Computed values

La4Ni3PtZn2 (space group Cm) by PBEsol => calculated density 8.677 g/cm^3, average nearest-neighbor distance 2.694 angstrom, unit-cell edge length a 7.016 angstrom, b 8.454 angstrom, lattice parameter c 6.988 angstrom, β (conventional cell) 102.4 deg
Cs2LiRhCl6 (space group P-3m1) by r²SCAN+rVV10 shifted to the HSE06 gap => direct-transition absorption onset at α = 1 × 10⁴ cm⁻¹ 3.63 eV, theoretical absorption onset energy minus bandgap 0.20 eV, direct-transition absorption onset at α = 10 × 10⁴ cm⁻¹ 4.80 eV, direct absorption coefficient at 589 nm 0.00 per μm, ideal PCE at 0.5 μm absorber thickness (direct transitions only) 0.9 %
Mg2SiO4 (space group P-3m1) by r2SCAN => effective mass of conduction electrons within the a–b plane 0.43 mₑ, me*[001] 0.43 mₑ
Rb2AgCl3 (space group Pnma) by r²SCAN+rVV10 => volume per atom 30 A^3/atom
CaNb2Al4 (space group I4/mmm) by r2SCAN => Nb quadrupolar coupling constant CQ (absolute value) 14.7 MHz, highest zero-field quadrupole resonance frequency of the Nb nuclei 2.45 MHz, principal component of the electric field gradient at the aluminum site -3.17 ×10²¹ V/m², Al-site field-gradient asymmetry parameter 0.51, Al quadrupolar coupling constant CQ (absolute value) 11.2 MHz, highest zero-field quadrupole resonance frequency of the Al nuclei 3.23 MHz
Sc4ZrIn5 (space group P4/mmm) by r2SCAN => 5p orbital population per In atom (occupied states) 2.4, barycentre of the filled part of the In 5p band referenced to the Fermi energy -2.59 eV
Mg2AlCr3S8 (space group R-3m) by r2SCAN => specific heat capacity at constant volume cV (T = 298 K) 0.621 J/(g K)
LaPd5 (space group P6/mmm) by r²SCAN with the coupling to phonons => Sommerfeld coefficient γ (r2SCAN, SOC-corrected where applicable) 28.18 mJ/(mol K²)
Ba2Ca2BiSbS (space group I4mm), electrons in the conduction band by r²SCAN + SOC (remark: The undoped crystal's own electrons and holes change the coefficient by 10 μV/K or more up to 10¹⁸ per cm³ at 600 K and up to 10¹⁹ at 900 K, and the second set's often at heavier doping and lower temperature too. Those values hang on the gap, and on giving electrons and holes the same relaxation time. r2SCAN usually makes a gap too narrow. HSE06 gives these bands a gap of 0.56 eV) => thermoelectric power (TEP) at 900 K with doping of 1e+18 per cubic centimetre -88 μV/K, thermoelectric power (TEP) at 900 K with doping of 1e+19 per cubic centimetre -258 μV/K, thermoelectric power (TEP) at 900 K with doping of 1e+20 per cubic centimetre -146 μV/K
Ni2As (space group Cmc21) by r2SCAN => real relative permittivity (n² − k²) at 633 nm -4.1, imaginary part of the dielectric function at 633 nm 22
Y2InC (space group P63/mmc) by r2SCAN => g(EF) 0.61 per eV per atom
Y3Au4Al2 (space group C2/m) by r2SCAN => DOS at EF with SOC 0.48 per eV per atom
Ta2Cr (space group I4/mmm) by LDA => C13 182.7 GPa, C33 362.1 GPa, C44 39.80 GPa, Poisson's ratio (Hill) 0.391, speed of sound (longitudinal, polycrystalline) 4.601 km s⁻¹, speed of sound (shear waves, polycrystal) 1.950 km s⁻¹
CaAgZn3 (space group I4mm) by r2SCAN => CIELAB lightness L* 93, a* value -2, colour coordinate b* 3, chroma in the CIE L*a*b* colour space 4
Ge2ON2 (space group Cc) by r²SCAN + SOC => r2SCAN+SOC band gap 3.02 eV
Cd2AsI (space group I-42d) by LDA => volume per atom 32 A^3/atom